First-principles data

Q: What does DFT (r2SCAN) give for LiMn2F6 (space group P42nm)?
A: The cell volume V (Z = 2) is 209.7 Å³.

Q: What does SevenNet-l3i5 (machine-learned potential) give for TeSiO4 (space group Cmmm)?
A: The cell volume V (12 atoms) is 131.4 Å³.

Task: estimate the DFT (PBE) result for HTaO3 (space group R3c).
Answer: cell volume V (hexagonal axes, 30 atoms) 274.4 Å³ and volume per atom 9.146 Å³

Task: estimate the MACE-MPA-0 (machine-learned potential) result for IrCo5Ni (space group Cmcm).
Answer: cell volume V 322.6 Å³, number of atoms in the cell 28 and volume per atom 11.52 Å³

Task: estimate the DFT (r2SCAN) result for KBaLu(BO3)2 (space group R3m).
Answer: cell volume V (hexagonal axes, 33 atoms) 441.5 Å³

Task: estimate the DFT (r2SCAN) result for Ag2CdSiTe3Se (space group Cm).
Answer: cell volume V 480.2 Å³, number of atoms in the cell 16 and volume per atom 30.01 Å³

Task: estimate the DFT (PBE) result for SnSi2O6 (space group C2).
Answer: cell volume V (Z = 2) 267.9 Å³

Task: estimate the DFT (PBE) result for Na4MgInPb2 (space group P-6m2).
Answer: cell volume V 244.9 Å³ and number of atoms in the cell 8

Q: What does PBE+D3(BJ) give for W2HfMoS4Se4 (space group Pm)?
A: The cell volume V (12 atoms) is 230.9 Å³ and the volume per atom is 19.24 Å³.

Task: estimate the MACE-MPA-0 (machine-learned potential) result for Hf2Au3Li (space group P4mm).
Answer: cell volume V (Z = 1) 108.9 Å³

Task: estimate the DFT (r2SCAN) result for full-Heusler Fe2TaAl.
Answer: cell volume V (16 atoms) 201.8 Å³

Q: What does DFT (PBEsol) give for Fe2MnPt2Ni (space group P4mm) (remark: not the ground state)?
A: The cell volume V is 77.23 Å³ and the number of formula units Z is 1.

Q: What does DFT (r2SCAN) give for Zr4PdZn (space group I422)?
A: The cell volume V is 240.7 Å³ and the number of formula units Z is 2.

Task: estimate the DFT (PBEsol) result for Rb2Mg2Br3I3 (space group P-6m2).
Answer: cell volume V 356.9 Å³, number of formula units Z 1 and volume per atom 35.69 Å³

Task: estimate the MACE-MPA-0 (machine-learned potential) result for HfZrTi2As2 (space group Cmcm).
Answer: cell volume V (24 atoms) 415.6 Å³ and volume per atom 17.32 Å³

Task: estimate the DFT (r2SCAN) result for Zr4Rh3Ir (space group I4/mmm).
Answer: cell volume V (Z = 2) 283.8 Å³

Q: What does SevenNet-0 (machine-learned potential) give for δ-TiH2 (space group Fm-3m)?
A: The cell volume V is 86.54 Å³ and the number of atoms in the cell is 12.

Task: estimate the r2SCAN0 result for ZrTe3O8 (space group Ia-3).
Answer: cell volume V (Z = 8) 1461 Å³

Task: estimate the DFT (PBEsol) result for rhombohedral antimony (space group R-3m).
Answer: cell volume V (hexagonal axes) 178.9 Å³ and number of atoms in the cell 6

Q: What does DFT (PBE) give for CuY (space group Pm-3m)?
A: The cell volume V (2 atoms) is 42.40 Å³ and the volume per atom is 21.20 Å³.

Q: What does MACE-MPA-0 (machine-learned potential) give for Sc2Pd8Zn2In3Ga (space group Immm) (remark: doubtful: it relaxed to a cell whose proportions differ from the given one's by over 8%)?
A: The cell volume V is 533.2 Å³ and the number of atoms in the cell is 32.

Task: estimate the PET-MAD-S 1.6 (machine-learned potential) result for NbW2 (space group Cmmm).
Answer: cell volume V 199.4 Å³ and number of atoms in the cell 12

Task: estimate the DFT (r2SCAN) result for LiBiF4 (space group P21/c).
Answer: cell volume V 167.9 Å³, number of formula units Z 2 and volume per atom 13.99 Å³

Task: estimate the PBE+D3 result for diopside (calcium magnesium metasilicate) (space group C2/c).
Answer: cell volume V 442.4 Å³, number of atoms in the cell 40 and volume per atom 11.06 Å³

Task: estimate the DFT (PBEsol) result for delafossite copper indium oxide (space group R-3m).
Answer: cell volume V (hexagonal axes, 12 atoms) 162.7 Å³

Q: What does DFT (PBEsol) give for V5Ir4Pt (space group P4/mmm)?
A: The cell volume V is 135.2 Å³ and the number of atoms in the cell is 10.

Q: What does hybrid DFT (HSE06) give for Sc4Sb3AsO12 (space group R3m)?
A: The cell volume V (hexagonal axes) is 885.7 Å³ and the number of atoms in the cell is 60.

Task: estimate the DFT (r2SCAN) result for AlZn (space group I41/amd).
Answer: cell volume V (8 atoms) 122.8 Å³

Task: estimate the PET-OMat-S (machine-learned potential) result for CuAg3Cd2Ge2S4Se4 (space group C2).
Answer: cell volume V 783.0 Å³ and number of atoms in the cell 32

Task: estimate the vdW-DF-cx result for CuHfP2 (space group P4/nmm).
Answer: cell volume V 116.6 Å³ and number of formula units Z 2

Q: What does DFT (PBEsol) give for WMoN2 (space group Imm2)?
A: The cell volume V is 79.86 Å³, the number of formula units Z is 2 and the volume per atom is 9.983 Å³.

Q: What does MACE-MPA-0 (machine-learned potential) give for InGa2As3 (space group Imm2)?
A: The cell volume V is 308.1 Å³ and the number of formula units Z is 2.